Nb5Mo [Cmmm]
functional: r2SCAN
volume of the unit cell: 210.4 Å³
number of formula units Z: 2
volume per atom: 17.53 Å³

HfZr₃S₈ (hafnium zirconium sulfide) [R3̄m, no. 166]
functional: r2SCAN
cell volume (hexagonal axes): 703.0 Å³
number of formula units Z: 3

RbBePS₄ [I4̄, no. 82]
functional: r2SCAN+rVV10
volume of the unit cell (14 atoms): 332.9 Å³
volume per atom: 23.78 Å³

BaCoTeO₅ [C2/c, no. 15]
functional: r2SCAN+U
unit-cell volume (32 atoms): 463.4 Å³